crystal & symmetry & functional & result \\
\hline
Mn1 S6 Sn3 & P2$_{1}$/m, no. 11 & r²SCAN & Curie Weiss temperature -242 K \\
Mn1 O7 Si2 Sr2 & P-42$_{1}$m, no. 113 & r2SCAN+U & Curie Weiss temperature -7.0 K \\
C1 Fe1 Na3 O7 P1 & P2$_{1}$/m, no. 11 & r2SCAN+U & Curie Weiss temperature -13 K \\
Ir1 Si1 V1 & Pnma, no. 62 & r²SCAN & Curie Weiss temperature -350 K; magnon bandwidth 280 meV \\